{"formula": "CoSiO₃", "sg": "Pmma", "xc": "rVV10", "remark": "doubtful: the cell isn't fully relaxed", "volume of the unit cell [Å³]": 121.3, "number of formula units Z": 2}
{"formula": "MgCaSi₃", "sg": "Pmn2₁", "xc": "PBEsol", "volume of the unit cell [Å³]": 221.6, "number of formula units Z": 2}
{"formula": "AlIr₂Ti", "sg": "Fm3̄m", "xc": "SOGGA", "volume of the unit cell [Å³]": 224.1, "number of formula units Z": 4}
{"formula": "alpha-Li₂Te₂O₅", "xc": "r²SCAN+rVV10", "volume of the unit cell [Å³]": 486.4, "number of atoms in the cell": 36}
{"formula": "Ag₂Pd₅Si₃", "sg": "Cm", "xc": "r2SCAN", "volume of the unit cell (160 atoms) [Å³]": 2411}
{"formula": "Sb₂Al₃PAs₄", "sg": "Imm2", "xc": "PET-OMat-S (machine-learned potential)", "volume of the unit cell (20 atoms) [Å³]": 538.9, "volume per atom [Å³]": 26.95}
{"formula": "W₂NbZrGe₂", "sg": "P4mm", "xc": "r²SCAN+SOC", "volume of the unit cell (Z = 1) [Å³]": 102.5}
{"formula": "C₄H₆O₂Te₂", "sg": "P1̄", "xc": "r²SCAN+rVV10", "volume of the unit cell (Z = 2) [Å³]": 362.5, "volume per atom [Å³]": 12.95}